Simulation summary

crystal & space group & method & remark & result \\
\hline
lithium hafnate (Li$_{2}$HfO$_{3}$) & C2/c & r2SCAN & - & unit cell volume 238.3 Å³; number of formula units Z 4; volume per atom 9.930 Å³ \\
LiCd$_{2}$La$_{3}$Pd$_{3}$ & Amm2 & PET-OMAD-S (machine-learned potential) & - & unit cell volume 407.4 Å³; number of atoms in the cell 18 \\
Co$_{3}$RuPd$_{4}$Si$_{4}$ & I$\bar{4}$2m & PBEsol & - & unit cell volume 308.4 Å³; number of formula units Z 2 \\
TaNiGa & Cmcm & r²SCAN+rVV10 & - & unit cell volume 328.1 Å³; number of atoms in the cell 24 \\
Gd$_{3}$PtAu$_{2}$In & Pnma & PBE+U & - & unit cell volume (Z = 4) 669.8 Å³ \\
ScRhH$_{6}$ & R$\bar{3}$m & r2SCAN & - & unit cell volume (hexagonal axes) 175.5 Å³; number of atoms in the cell 24; volume per atom 7.312 Å³ \\
bismuth sulfobromide (BiSBr) & P3m1 & MACE-MPA-0+D3(BJ) (machine-learned potential) & - & unit cell volume 90.74 Å³; number of formula units Z 1; volume per atom 30.25 Å³ \\
K$_{3}$BN$_{2}$ & R$\bar{3}$c & r2SCAN & - & unit cell volume (hexagonal axes) 687.2 Å³; number of formula units Z 6 \\
Y$_{2}$(O$_{2}$)$_{3}$ & R$\bar{3}$c & r2SCAN & - & unit cell volume (hexagonal axes) 552.0 Å³; number of formula units Z 6 \\
CaLi2AlS4 & I-42m & PBEsol & - & unit cell volume 301.6 Å³; number of formula units Z 2 \\
FeNiCu$_{2}$ & I$\bar{4}$m2 & MS-B86bl & - & unit cell volume 90.78 Å³; number of formula units Z 2 \\
MnFe$_{3}$ & P2/m & rSCAN & doubtful & unit cell volume (4 atoms) 49.56 Å³ \\